{"compound": "CuInSeS", "space_group": "Cc", "system": "copper on the indium site, at the chemical potential limit most favorable to the defect", "method": "r2SCAN with HSE06 band edges", "formation energy with Fermi level in mid gap [eV]": 1.03}
{"compound": "a-Ge₀.₃₂As₀.₃₃Se₀.₃₅", "method": "r2SCAN with HSE06's shift", "remark": "a learned potential made the glass", "refractive index at 1550 nm": 3.510}
{"compound": "zinc tin diarsenide", "space_group": "R3m", "system": "CB electrons", "method": "r2SCAN+SOC", "remark": "The undoped crystal's own electrons and holes change the coefficient by 10 μV/K or more up to 10¹⁹ per cm³ at 300 K, up to 10²⁰ at 600 K and up to 10²⁰ at 900 K, and the second set's often at heavier doping and lower temperature too. Those values hang on the gap, and on giving electrons and holes the same relaxation time. r2SCAN usually makes a gap too narrow. HSE06 gives these bands a gap of 0.04 eV", "Seebeck coefficient at 600 K (doping 1e+18 per cm³) [μV/K]": -97, "Seebeck coefficient at 600 K (doping 1e+19 per cm³) [μV/K]": -124, "Seebeck coefficient at 600 K (doping 1e+20 per cm³) [μV/K]": -149, "Seebeck coefficient at 600 K (doping 1e+21 per cm³) [μV/K]": -48}
{"compound": "Ba3Al10GeO20", "space_group": "C2/m", "system": "at 600 K", "method": "r²SCAN", "frequency below which heat is carried in 100 nm grains (50%) [cm-1]": 82, "frequency below which heat is carried in 100 nm grains (90%) [cm-1]": 459}
{"compound": "Sn₆SiO₈", "space_group": "F4̄3m", "method": "GGA-PBEsol", "refractive index at 193 nm": 1.534, "extinction coefficient at 193 nm": 1.302, "long-wavelength refractive index (mean over directions)": 2.397, "birefringence (extraordinary less ordinary index)": 0.000}
{"compound": "MnSO4", "space_group": "Pmn21", "method": "r2SCAN+U", "switching barrier upper bound [meV/atom]": 502, "ideal switching field upper bound [MV/cm]": 98.6, "non-polar reference's energy above the crystal [meV/atom]": 502}
{"compound": "Sr₂Pt₃AuSi₄", "space_group": "P4̄m2", "system": "neutral vacant silicon site (site 2 of 3), periodic cell with 40 atoms", "method": "HSE", "density of states within about 0.4 eV of the Fermi level [states/eV per atom]": 0.377}
{"compound": "Pu₃Br₃F₅", "space_group": "P6̄2m", "method": "HSE", "calculated gap of one spin [eV]": 5.44}
{"compound": "Ba₂Sr₅Au₄", "space_group": "C2/m", "method": "r²SCAN", "states at the Fermi level [per eV per atom]": 0.55}
{"compound": "LiSbS₂", "space_group": "R3̄m", "system": "wavelength: 248", "method": "HSE06 with independent particles, at long wavelengths", "long-wave refractive index by independent particles on HSE06's bands": 3.18, "long-wave birefringence by independent particles on HSE06's bands": 0.216}
{"compound": "CdBeTiSe₄", "space_group": "I4̄", "method": "r²SCAN", "volume [Å³/atom]": 25.5}
{"compound": "half-Heusler LuNiSb", "space_group": "F4̄3m", "system": "valence-band holes", "method": "r2SCAN+SOC", "remark": "The undoped crystal's own electrons and holes change the coefficient by 10 μV/K or more up to 10¹⁸ per cm³ at 300 K, up to 10¹⁹ at 600 K and up to 10²⁰ at 900 K, and the second set's often at heavier doping and lower temperature too. Those values hang on the gap, and on giving electrons and holes the same relaxation time. HSE06 gives these bands a gap of 0.31 eV", "Seebeck coefficient at 300 K (doping 1e+18 per cm³) [μV/K]": 462, "Seebeck coefficient at 300 K (doping 1e+19 per cm³) [μV/K]": 284, "Seebeck coefficient at 300 K (doping 1e+20 per cm³) [μV/K]": 114, "Seebeck coefficient at 300 K (doping 1e+21 per cm³) [μV/K]": 29}